Computed values

We ran DFT-r2SCAN on Sc₃NbN₄ [P6₃/mmc, no. 194] and found that its total magnetic moment is 0.00 μB/formula unit.
When RbUN₂F [P4/mmm, no. 123] is calculated with DFT-r2SCAN, the total magnetic moment is 0.00 μB/formula unit.
We ran DFT-r2SCAN on Ba₃BiN [P6₃/mmc, no. 194] and found that its total magnetic moment is 0.00 μB/formula unit.
When Ba2Sn2Bi [Cmmm] is calculated with DFT-r2SCAN, the total magnetic moment is 0.00 μB/formula unit.
When GdAg2 [I4/mmm] is calculated with revPBE+D3 (remark: in its own antiferromagnetic order), the total magnetic moment is 0.00 μB/formula unit.
We ran DFT-r2SCAN on CoPtPdNi [Pmmm, no. 47] (remark: another spin order may be lower) and found that its total magnetic moment is 3.84 μB/formula unit.
When Li2GdIO6 [R-3] is calculated with DFT-r2SCAN, the total magnetic moment is 7.0 μB/formula unit.
We ran rVV10 on FeCoPt₆ [Fm3̄m, no. 225] (remark: another spin order may be lower) and found that its total magnetic moment is 6.99 μB/formula unit.
We ran r2SCAN+U on AgNiCo3O8 [C2/m] (remark: the magnetic order is undecided) and found that its total magnetic moment is 0.00 μB/formula unit.
When Sr6Bi3O [Cmc21] is calculated with r2SCAN+rVV10, the total magnetic moment is 0.00 μB/formula unit.
We ran DFT-r2SCAN on Mo₄P₃Se [P6̄m2, no. 187] and found that its total magnetic moment is 0.00 μB/formula unit.
We ran DFT-r2SCAN on InBF4 [R3m] and found that its total magnetic moment is 0.00 μB/formula unit.
When Ni₂(TeO₃)Cl₂ [P2₁/m, no. 11] is calculated with r2SCAN+U+rVV10, the total magnetic moment is 0.00 μB/formula unit.
We ran DFT-r2SCAN on spinel hafnium(IV) nitride and found that its total magnetic moment is 0.00 μB/formula unit.
We ran DFT-r2SCAN on TlVO3 [Pbcm] and found that its total magnetic moment is 0.00 μB/formula unit.
We ran DFT (LDA) on RbMgCrF₆ [P312, no. 149] (remark: another spin order may be lower) and found that its total magnetic moment is 3.00 μB/formula unit.